Computed values

We ran r2SCAN+U on BaFe2GdO5 (001) (space group #51) (terminated by half a plane of Ba2O2 over Fe) and found that its Δz of surface O (positive away from the slab center) is -0.07 Å and its Δz of surface Ba (positive away from the slab center) is -0.13 Å.

When an O monovacancy in Ba3Lu4O9 (space group #155) (crystallographic site 9d, x/a = 0.55, y/b = 0, z/c = 0) is calculated with r2SCAN with HSE06 band edges (remark: further charges may be stable; The perfect crystal gains by a distortion that a defect or a carrier set off in another calculation, so it is probably unstable at 0 K, and these numbers are for the undistorted form; From another starting structure this defect rearranged the whole cell, so a lower form exists, its energies are upper limits, and its levels may be wrong), the number of unpaired electrons (q = +2) is 0.00, the number of unpaired electrons (q = +1) is 1 and the number of unpaired electrons (q = 0) is 0.00.

We ran r²SCAN on CaIn2 (space group #74) and found that its real part of the dielectric function at 633 nm is 0.51 and its imaginary permittivity ε″ at 633 nm is 30.

When holes in RbHoSe2 (space group R-3m) is calculated with HSE06, the maximum power factor per unit relaxation time (PF/τ) at 300 K is 11 ×10¹⁰ W/(m K² s), the maximum power factor per unit relaxation time (PF/τ) at 600 K is 24 ×10¹⁰ W/(m K² s) and the maximum power factor per unit relaxation time (PF/τ) at 900 K is 37 ×10¹⁰ W/(m K² s).

We ran PBEsol+DMFT at 600 K with a fixed double counting, paramagnetic on Al4Cr (space group #229) (double counting: fixed, kelvin: 600) and found that its DMFT-calculated electronic gap of the paramagnet is 0.0 eV, its m*/m_DFT from DMFT is 1.19, its Sommerfeld parameter γ per f.u. in dynamical mean-field theory (DMFT) is 0.4 mJ/(mol K²), its largest screened local moment along one axis from paramagnetic DMFT is 0.10 Bohr magnetons and its maximum root-mean-square z component of the instantaneous local moment in DMFT is 1.90 Bohr magnetons.

We ran r2SCAN with HSE06 band edges on interstitial U in UO2Cl2 (space group Pnma) (remark: further charges may be stable) and found that its transition level ε(+1/0) measured from the VBM is 2.14 eV and its donor ionization energy (+1/0) is 1.29 eV.

We ran r²SCAN on BLaNi2Pt (space group #74) and found that its DOS(EF) is 0.51 per eV per atom.

When AgO8PdS2 (space group #12) is calculated with r²SCAN, the E_hull is 0.0 meV/atom, the cohesive energy (E_coh) is 4.01 eV/atom and the density ρ is 4.37 g/cm^3.

We ran r²SCAN on H3N2Sc3 (space group #166) and found that its magnetic moment is 0.00 μ_B/atom.

In experiments on Te (amorphous), the formation enthalpy is 2.7 kcal/mol, or 0.117 eV/atom (298 K, amorphous precipitate). We ran r2SCAN+rVV10 on Te (space group Pnnm) and found that its ΔHf is 0.10 eV/atom.

We ran r²SCAN on CaSc2Au3 (space group P4/mmm) and found that its avg. Bader vol. (Ca) is 14.0 Å3, its avg. Bader vol. (Sc) is 10.9 Å3 and its avg. Bader vol. (Au) is 29.4 Å3.

When BaGe2O6Zn (space group #148) (in the unit cell of SrZnGe2O6) is calculated with r²SCAN, the me* is 0.39 m_e.

We ran r²SCAN on Ga3Y2Zn5 (space group #115) and found that its per-atom electron population of the occupied Ga(4p) states is 2.7 and its centroid of the occupied Ga 4p PDOS (EF = 0) is -3.49 eV.

When Y7Cu16MoO32 (space group C2) is calculated with r2SCAN+U (remark: the magnetic order is undecided), the magnetic moment is 0.02 μ_B/atom.

We ran r2SCAN with HSE06 band edges on As on the P site in ordered AlAs0.5P0.5 (space group #115) (under the most favorable growth conditions for the defect) and found that its charge-state 0 formation energy (EF at the VB maximum) is 0.01 eV.

We ran r²SCAN on Na2O3Pt (space group #70) (at T = 300 K) and found that its wavenumber below which vibrational modes carry 50% of the heat current is 66 1/cm and its wavenumber below which vibrational modes carry 90% of the heat current is 165 1/cm.

When Ca2GeMgN (space group #123) is calculated with r²SCAN, the per-atom electron population of the occupied Ge(4s) states is 1.7, the centroid of the occupied Ge 4s PDOS (EF = 0) is -7.44 eV, the per-atom electron population of the occupied Ge(4p) states is 4.0, the centroid of the occupied Ge 4p PDOS (EF = 0) is -0.95 eV, the per-atom electron population of the occupied N(2p) states is 4.9 and the centroid of the occupied N 2p PDOS (EF = 0) is -2.02 eV.

When Al2CrV8 (space group #12) is calculated with r²SCAN, the product of resistivity and electron mean free path along the least favourable axis is 52.6 ×10⁻¹⁶ Ω m².

We ran r²SCAN on CaMgPdGe2 (space group I-4m2) and found that its germanium electric field gradient (Vzz) is -6.89 ×10²¹ V/m², its asymmetry parameter of the electric field gradient at Ge is 0.07, its Ge quadrupolar coupling magnitude is 32.7 MHz and its maximum germanium nuclear quadrupole resonance (NQR) frequency is 5.44 MHz.

We ran r2SCANh on Cr2GaC (space group P63/mmc) and found that its ΔHf is -0.04 eV/atom.

When Au3Sb4Tb3 (space group #220) is calculated with r²SCAN, the K0 is 88 GPa.

When ZnIn3AsTe4 (space group P1) is calculated with r2SCAN+rVV10, the effective mass of holes at 11° to the c-axis is 0.43 m_e, the effective mass of holes at 19° to the bc-plane normal is 0.49 m_e and the effective hole mass along a direction 20 degrees from the crystallographic b axis is 0.90 m_e.

Measurements on CrSi2 (C40, P6222) find a band gap of 0.35 eV (thermal gap, resistivity and Hall effect). When CrSi2 (space group I4/mmm) is calculated with r²SCAN, the calculated band gap is 0.00 eV.

When Mn4WZr (space group #216) is calculated with r²SCAN, the density of electronic states g(E) within roughly 0.2 eV on either side of the Fermi level is 1.500 states/eV per atom.